First-principles data

When HfZrAu2Ga2 [P-6m2] is calculated with r2SCAN meta-GGA, the elastic shear modulus is 68.0 GPa, the E is 176 GPa, the negative ratio of transverse to axial strain is 0.29, the D_calc is 12.2 g/cm3, the hydrostatic bulk modulus is 139 GPa and the universal elastic anisotropy (A_U) is 0.18.
When LaFe4P12 [Im-3] is calculated with r2SCAN meta-GGA, the elastic shear modulus is 130 GPa and the E is 309 GPa.
When tetragonal InAu2Sc2 [P4/mbm] is calculated with r2SCAN meta-GGA, the elastic shear modulus is 46.5 GPa, the E is 122 GPa, the negative ratio of transverse to axial strain is 0.31, the D_calc is 9.83 g/cm3, the hydrostatic bulk modulus is 104 GPa and the universal elastic anisotropy (A_U) is 0.27.
We ran r2SCAN meta-GGA on hexagonal PbCdHf12Ge4C6 [P-6] and found that its elastic shear modulus is 98 GPa and its E is 242 GPa.
We ran r2SCAN meta-GGA on tetragonal Pd4CaSr2Sb3 [P-4m2] and found that its elastic shear modulus is 19.6 GPa, its E is 53.9 GPa, its negative ratio of transverse to axial strain is 0.38, its D_calc is 6.98 g/cm3, its hydrostatic bulk modulus is 72.0 GPa and its universal elastic anisotropy (A_U) is 0.92.
We ran r2SCAN meta-GGA on monoclinic Sn2In7Ca2 [C2/m] and found that its elastic shear modulus is 11.1 GPa, its E is 30.6 GPa, its negative ratio of transverse to axial strain is 0.38, its D_calc is 6.17 g/cm3, its hydrostatic bulk modulus is 41.3 GPa and its universal elastic anisotropy (A_U) is 0.70.
When tetragonal Ru2GdSi2 [I4/mmm] is calculated with r2SCAN meta-GGA, the elastic shear modulus is 86.8 GPa, the E is 219 GPa, the negative ratio of transverse to axial strain is 0.26, the D_calc is 8.25 g/cm3, the hydrostatic bulk modulus is 154 GPa and the universal elastic anisotropy (A_U) is 0.22.
We ran r2SCAN meta-GGA on monoclinic Zn5Ir2 [C2/c] and found that its elastic shear modulus is 48.8 GPa, its E is 130 GPa, its negative ratio of transverse to axial strain is 0.33, its D_calc is 12.1 g/cm3, its hydrostatic bulk modulus is 123 GPa and its universal elastic anisotropy (A_U) is 0.74.